First-principles data

Calculations on Y4Ru2Pd (R-3m) with DFT (r2SCAN) yield a unit cell volume (hexagonal axes, 21 atoms) of 473.3 Å³.
With MS-PBEl, we obtain for MoN (P63/mmc) a unit cell volume of 80.12 Å³ and a number of formula units Z of 4.
With DFT (r2SCAN), we obtain for ThNi3Zn2 (Cmmm) a unit cell volume (Z = 2) of 179.4 Å³.
With r2SCAN+rVV10, we obtain for GaAlTe3 (Cc) a unit cell volume (20 atoms) of 632.4 Å³.
With r2SCAN+U, we obtain for CsCuFeF6 (C2/m) a unit cell volume of 563.0 Å³ and a number of formula units Z of 4.
Calculations on Mg2La (Fd-3m) with DFT (PBE) yield a unit cell volume of 674.4 Å³ and a number of atoms in the cell of 24.
Calculations on SrMg2Ge (P4/nmm) with DFT (r2SCAN) yield a unit cell volume of 210.8 Å³ and a number of atoms in the cell of 8.
Calculations on Be2WSiN4 (R3m) with DFT (r2SCAN) yield a unit cell volume (hexagonal axes) of 208.3 Å³ and a number of atoms in the cell of 24.
With DFT (r2SCAN), we obtain for Re7CN2 (Amm2) a unit cell volume (60 atoms) of 706.2 Å³.
Calculations on SrCaNi2Zn (Imm2) with MS-PBEl yield a unit cell volume of 210.1 Å³, a number of atoms in the cell of 10 and a volume per atom of 21.01 Å³.
With DFT (PBEsol), we obtain for wurtzite AlP (P6_3mc) a unit cell volume of 81.87 Å³, a number of atoms in the cell of 4 and a volume per atom of 20.47 Å³.
Calculations on SbSBr (Pnma) with optB86b-vdW yield a unit cell volume of 319.6 Å³, a number of formula units Z of 4 and a volume per atom of 26.63 Å³.
With r2SCAN+rVV10, we obtain for BaLaThCu2AuBi4 (Cc) a unit cell volume (40 atoms) of 1071 Å³.
With DFT (r2SCAN), we obtain for LaP3O9 (C222_1) a unit cell volume (52 atoms) of 729.0 Å³ and a volume per atom of 14.02 Å³.
Calculations on Ti2CSb2 (R-3m) with r2SCAN+rVV10 yield a unit cell volume (hexagonal axes, Z = 3) of 275.9 Å³.
With DFT (r2SCAN), we obtain for Rb8LaFe (Cmcm) a unit cell volume of 2979 Å³ and a number of formula units Z of 4.
With DFT (PBEsol), we obtain for Cd6Se5S (P-62m) a unit cell volume (Z = 1) of 267.3 Å³.
Calculations on WMoSi4 (Cmmm) with DFT (LDA) yield a unit cell volume (12 atoms) of 157.2 Å³.
Calculations on Bi4Te3Se3 (Cm) with r2SCAN+rVV10 yield a unit cell volume of 641.8 Å³ and a number of formula units Z of 2.
Calculations on Cs2KOCl (P4/mmm) with DFT (PBEsol) yield a unit cell volume (Z = 1) of 167.9 Å³ and a volume per atom of 33.59 Å³.
Calculations on YSe3O9 (Cc) with DFT (r2SCAN) yield a unit cell volume (Z = 4) of 928.7 Å³.
With TM, we obtain for Ca2CoPtN (P4/mmm) a unit cell volume (5 atoms) of 85.30 Å³.
With DFT (PBE), we obtain for Rb3(CO3)F (R-3c) a unit cell volume (hexagonal axes) of 959.5 Å³ and a number of formula units Z of 6.
Calculations on KAlTe2 (I4/mcm) with r2SCAN+rVV10 yield a unit cell volume of 507.2 Å³ and a number of formula units Z of 4.
With DFT (r2SCAN), we obtain for WNi3 (Pm-3n) a unit cell volume (8 atoms) of 94.16 Å³ and a volume per atom of 11.77 Å³.
With PET-OMat-S (machine-learned potential), we obtain for Co3NiV2Si6 (Fmm2) a unit cell volume of 631.7 Å³ and a number of formula units Z of 4.
With DFT (r2SCAN), we obtain for MnHfO3 (R-3) a unit cell volume (hexagonal axes) of 363.6 Å³, a number of atoms in the cell of 30 and a volume per atom of 12.12 Å³.
With N12, we obtain for MgAu2GeSe4 (I-42m) a unit cell volume (Z = 2) of 404.6 Å³.
With PET-MAD-S 1.6 (machine-learned potential), we obtain for NaAu2 (P6/mmm) a unit cell volume (Z = 1) of 57.46 Å³.
Calculations on α-Ca with DFT (PBEsol) yield a unit cell volume of 160.9 Å³ and a number of atoms in the cell of 4.
Calculations on Co3PO7 (R3m) with DFT (PBEsol) (remark: not the ground state) yield a unit cell volume (hexagonal axes) of 336.5 Å³ and a number of formula units Z of 3.
With DFT (r2SCAN), we obtain for CsRbO (R3m) a unit cell volume (hexagonal axes) of 283.8 Å³ and a number of formula units Z of 3.